{"compound": "rubidium hexachloroplumbate(IV) (Rb₂PbCl₆)", "space_group": "Fm-3m", "system": "conduction electrons", "method": "HSE06 + spin-orbit coupling", "Seebeck coefficient α for a doping density of 1e+18/cm³ at 600 K [uV/K]": -470, "Seebeck coefficient α for a doping density of 1e+19/cm³ at 600 K [uV/K]": -275, "Seebeck coefficient α for a doping density of 1e+20/cm³ at 600 K [uV/K]": -109}
{"compound": "PdSe2O5", "space_group": "C2/c", "system": "electrons", "method": "HSE06 + spin-orbit coupling", "Seebeck coefficient α for a doping density of 1e+18/cm³ at 600 K [uV/K]": -711, "Seebeck coefficient α for a doping density of 1e+19/cm³ at 600 K [uV/K]": -513, "Seebeck coefficient α for a doping density of 1e+20/cm³ at 600 K [uV/K]": -314, "Seebeck coefficient α for a doping density of 1e+21/cm³ at 600 K [uV/K]": -119}
{"compound": "Mo₂ScAgO₈", "space_group": "P-3m1", "system": "hole transport", "method": "r²SCAN + spin-orbit coupling", "remark": "The holes are so heavy that they may hop rather than move in bands, which the calculation assumes", "Seebeck coefficient α for a doping density of 1e+18/cm³ at 600 K [uV/K]": 858, "Seebeck coefficient α for a doping density of 1e+19/cm³ at 600 K [uV/K]": 659, "Seebeck coefficient α for a doping density of 1e+20/cm³ at 600 K [uV/K]": 461, "Seebeck coefficient α for a doping density of 1e+21/cm³ at 600 K [uV/K]": 260}
{"compound": "Au2TeS", "space_group": "Cm", "system": "electrons", "method": "r²SCAN + spin-orbit coupling", "remark": "The undoped crystal's own electrons and holes change the coefficient by 10 μV/K or more up to 10²⁰ per cm³ at 300 K, up to 10²⁰ at 600 K and up to 10²⁰ at 900 K, and the second set's often at heavier doping and lower temperature too. Those values hang on the overlap, and on giving electrons and holes the same relaxation time. r2SCAN can close a real gap. HSE06 gives these bands no gap", "Seebeck coefficient α for a doping density of 1e+18/cm³ at 600 K [uV/K]": -13, "Seebeck coefficient α for a doping density of 1e+19/cm³ at 600 K [uV/K]": -14, "Seebeck coefficient α for a doping density of 1e+20/cm³ at 600 K [uV/K]": -29, "Seebeck coefficient α for a doping density of 1e+21/cm³ at 600 K [uV/K]": -43}
{"compound": "La₃SiN₄F", "space_group": "Pnma", "system": "hole transport", "method": "HSE06 + spin-orbit coupling", "Seebeck coefficient α for a doping density of 1e+18/cm³ at 600 K [uV/K]": 701, "Seebeck coefficient α for a doping density of 1e+19/cm³ at 600 K [uV/K]": 502, "Seebeck coefficient α for a doping density of 1e+20/cm³ at 600 K [uV/K]": 304, "Seebeck coefficient α for a doping density of 1e+21/cm³ at 600 K [uV/K]": 110}
{"compound": "GaAg₉S₆", "space_group": "P1", "system": "hole transport", "method": "r²SCAN + spin-orbit coupling", "remark": "The undoped crystal's own electrons and holes change the coefficient by 10 μV/K or more up to 10¹⁹ per cm³ at 600 K and up to 10²⁰ at 900 K, and the second set's often at heavier doping and lower temperature too. Those values, of which some even have their sign reversed, hang on the gap, and on giving electrons and holes the same relaxation time. r2SCAN usually makes a gap too narrow. HSE06 gives these bands a gap of 0.89 eV", "Seebeck coefficient α for a doping density of 1e+18/cm³ at 600 K [uV/K]": -185, "Seebeck coefficient α for a doping density of 1e+19/cm³ at 600 K [uV/K]": 393, "Seebeck coefficient α for a doping density of 1e+20/cm³ at 600 K [uV/K]": 297, "Seebeck coefficient α for a doping density of 1e+21/cm³ at 600 K [uV/K]": 133}
{"compound": "ScYGe₂O₇", "space_group": "C2", "system": "conduction electrons", "method": "r²SCAN + spin-orbit coupling", "Seebeck coefficient α for a doping density of 1e+18/cm³ at 600 K [uV/K]": -492, "Seebeck coefficient α for a doping density of 1e+19/cm³ at 600 K [uV/K]": -297, "Seebeck coefficient α for a doping density of 1e+20/cm³ at 600 K [uV/K]": -124}
{"compound": "HgAg₄Ge₂S₇", "space_group": "Cc", "system": "conduction electrons", "method": "r²SCAN + spin-orbit coupling", "Seebeck coefficient α for a doping density of 1e+18/cm³ at 600 K [uV/K]": -362, "Seebeck coefficient α for a doping density of 1e+19/cm³ at 600 K [uV/K]": -179, "Seebeck coefficient α for a doping density of 1e+20/cm³ at 600 K [uV/K]": -59}
{"compound": "ZnCaSrP₂", "space_group": "Cmc2₁", "system": "conduction electrons", "method": "HSE06 + spin-orbit coupling", "Seebeck coefficient α for a doping density of 1e+18/cm³ at 600 K [uV/K]": -568, "Seebeck coefficient α for a doping density of 1e+19/cm³ at 600 K [uV/K]": -369, "Seebeck coefficient α for a doping density of 1e+20/cm³ at 600 K [uV/K]": -173, "Seebeck coefficient α for a doping density of 1e+21/cm³ at 600 K [uV/K]": -31}
{"compound": "barium bismuth tantalate (BaBi₂Ta₂O₉)", "space_group": "I4/mmm", "system": "conduction electrons", "method": "r²SCAN + spin-orbit coupling", "Seebeck coefficient α for a doping density of 1e+18/cm³ at 600 K [uV/K]": -626, "Seebeck coefficient α for a doping density of 1e+19/cm³ at 600 K [uV/K]": -428, "Seebeck coefficient α for a doping density of 1e+20/cm³ at 600 K [uV/K]": -236, "Seebeck coefficient α for a doping density of 1e+21/cm³ at 600 K [uV/K]": -65}
{"compound": "ordered Sn₀.₅Ge₀.₅O₂", "space_group": "I4₁md", "system": "hole transport", "method": "r²SCAN + spin-orbit coupling", "Seebeck coefficient α for a doping density of 1e+18/cm³ at 600 K [uV/K]": 638, "Seebeck coefficient α for a doping density of 1e+19/cm³ at 600 K [uV/K]": 441, "Seebeck coefficient α for a doping density of 1e+20/cm³ at 600 K [uV/K]": 249, "Seebeck coefficient α for a doping density of 1e+21/cm³ at 600 K [uV/K]": 96}
{"compound": "Ge₃Si₂O₂₅P₆", "space_group": "P-31c", "system": "conduction electrons", "method": "r²SCAN + spin-orbit coupling", "Seebeck coefficient α for a doping density of 1e+18/cm³ at 600 K [uV/K]": -531, "Seebeck coefficient α for a doping density of 1e+19/cm³ at 600 K [uV/K]": -335, "Seebeck coefficient α for a doping density of 1e+20/cm³ at 600 K [uV/K]": -155, "Seebeck coefficient α for a doping density of 1e+21/cm³ at 600 K [uV/K]": -30}